We ran PET-MAD-S 1.6 (machine-learned potential) on TaNb₂MoC₄ [P1] (chemically ordered, P1) (remark: doubtful: the cells may differ in a second way, such as a distortion that only some of them made, so their differences needn't come from the stated change) and found that its ΔE vs. C2/m order is -12.04 meV atom⁻¹.